First-principles data

Compound, Symmetry, Theory, Result
ScYN2, P4/nmm, r2SCAN, conventional cell volume (8 atoms) 105.4 Å³
VWP2, Imm2, r2SCAN+D3(BJ)-ATM, conventional cell volume 109.5 Å³; number of atoms in the cell 8
Cu4CdZnSn2S8, P-42m, r2SCAN, conventional cell volume 328.2 Å³; number of atoms in the cell 16
TaRuIrAl, Pmmm, r2SCAN, conventional cell volume 59.39 Å³; number of formula units Z 1
Sr2Rh4ZnGe3, P-4m2, r2SCAN, conventional cell volume 186.0 Å³; number of atoms in the cell 10; volume per atom 18.60 Å³
demicheleite-(Cl) (bismuth sulfide chloride), -, BEEF-vdW, conventional cell volume 355.3 Å³; number of atoms in the cell 12
Ti4WC2N3, R3m, PET-MAD-S 1.6 (machine-learned potential), conventional cell volume (hexagonal axes) 296.6 Å³; number of formula units Z 3; volume per atom 9.885 Å³
VMo3N4, P-3m1, HSE06, conventional cell volume (8 atoms) 75.61 Å³
LaGaGe7, Amm2, r2SCAN, conventional cell volume 420.1 Å³; number of formula units Z 2
CaMgPb, Pnma, r2SCAN, conventional cell volume (Z = 4) 333.0 Å³
Sr2SnTiO6, P4/mmm, CHGNet 0.3.0+D3(BJ) (machine-learned potential), conventional cell volume (10 atoms) 128.6 Å³; volume per atom 12.86 Å³
LiFe3As2, P4mm, PBE, conventional cell volume (Z = 1) 81.90 Å³
fcc nickel, -, MEAM (force field), conventional cell volume (4 atoms) 43.67 Å³
rutile vanadium dioxide, -, HSEsol, conventional cell volume 57.04 Å³; number of formula units Z 2
Sc2S3-type lutetium(III) selenide, -, r2SCAN+rVV10, conventional cell volume 2121 Å³; number of formula units Z 16
LaLiZn2Al, Imm2, r2SCAN, conventional cell volume 202.7 Å³; number of formula units Z 2; volume per atom 20.27 Å³
BaCaTe2, R-3m, optB88-vdW, conventional cell volume (hexagonal axes) 450.9 Å³; number of atoms in the cell 12
Cu2AlTe3, Cc, r2SCAN+rVV10, conventional cell volume (Z = 4) 628.6 Å³
AgCd2FeTe4, Cm, SevenNet-l3i5 (machine-learned potential), conventional cell volume 538.9 Å³; number of atoms in the cell 16
beta-lead difluoride, -, PBE, conventional cell volume 215.2 Å³; number of atoms in the cell 12
MgHg10TcSe4S8, P1, r2SCAN+rVV10, conventional cell volume (Z = 1) 629.8 Å³
In2Ga2N3As, Pmm2, HSE06, conventional cell volume (Z = 1) 126.6 Å³; volume per atom 15.83 Å³
ThPbI6, P-31c, MACE-MPA-0 (machine-learned potential), conventional cell volume (Z = 2) 769.5 Å³
Zn2PN3, Cmc2_1, vdW-DF3-opt1, conventional cell volume 251.5 Å³; number of formula units Z 4